Calculated properties

According to r²SCAN, TiNi2Zr [Fm-3m, cubic] has a lowest optical phonon frequency at Γ (imaginary shown as negative) of -35.88 1/cm.
At the DD-r2SCANH with spin-orbit coupling level, KLiMoO4 (lithium potassium molybdate) [Cc, monoclinic] shows a bandgap difference (lowest direct − fundamental, DD-r2SCANH) of 0.02 eV.